amorphous zirconium-silicon-oxygen (16.7 at.% Zr, 16.7 at.% Si and 66.7 at.% O), holes trapped by the film itself, averaged over sites by HSE (remark: this method failed its lab check; a learned potential made the glass) => effective U for charge state +1 -0.34 eV
amorphous Zr2Al2O7, interstitial H, mean over sites by HSE (remark: this method failed its lab check; a learned potential made the glass; only 1 of 6 sites gave a value) => effective U for charge state 0 -3.17 eV
amorphous Si2N2O, H on O's site, mean over sites by HSE (remark: this method failed its lab check in oxides; a learned potential made the glass) => effective U for charge state 0 -0.37 eV
amorphous lanthanum-oxygen (40 at.% La and 60 at.% O), As atom occupying a La site, averaged over sites by HSE (remark: this method failed its lab check; a learned potential made the glass) => effective U for charge state +1 -2.27 eV, effective U for charge state 0 2.78 eV
amorphous SiO2, interstitial Cu, mean over sites by HSE (remark: this method failed its lab check; a learned potential made the glass; HSE06 spreads holes too much in silica) => effective U for charge state +1 4.70 eV, effective U for charge state 0 0.46 eV
amorphous tantalum-oxygen (28.6 at.% Ta and 71.4 at.% O), Si atom occupying an O site, averaged over sites by HSE (remark: this method failed its lab check; a learned potential made the glass; only 3 of 6 sites gave a value) => effective U for charge state +1 -0.21 eV
amorphous Al2O3, electrons trapped by the film itself, mean over sites by HSE (remark: this method failed its lab check; a learned potential made the glass) => effective U for charge state -1 -0.82 eV
amorphous yttrium-oxygen (40 at.% Y and 60 at.% O), C atom occupying an Y site, averaged over sites by HSE (remark: this method failed its lab check; a learned potential made the glass) => effective U for charge state 0 -2.12 eV